Calculated properties

rhombohedral Hf2AsTe2 (R-3m) was studied in Eliashberg theory (on r2SCAN's linear response, with PBEsol's spin-orbit correction), where its Sommerfeld coefficient γ in r2SCAN, with any correction for spin-orbit coupling equals 4.79 mJ/(mol K²), its superconducting temperature by anisotropic Eliashberg theory in r2SCAN, with any correction for spin-orbit coupling equals 0.2 K, its electron-phonon coupling λ equals 0.39, its superconducting temperature by isotropic Eliashberg theory equals 0.2 K, its London penetration depth without defects in r2SCAN, with any correction for spin-orbit coupling equals 66 nm and its coherence length without defects in r2SCAN, with any correction for spin-orbit coupling equals 3406 nm.
Within DFT (r2SCAN), orthorhombic Ho3Rh3Ga8 intermetallic (Immm) is found to have a formation energy of -0.79 eV/atom.